With r²SCAN+rVV10, we obtain for BaSr₂Te₃ (P3̄m1) (for T = 600 K) a cubic forces at classical thermal displacements percent of harmonic of 30, a four phonon percent of heat carrying phonons scattering of 23 and a tunnelling percent of conductivity of 6.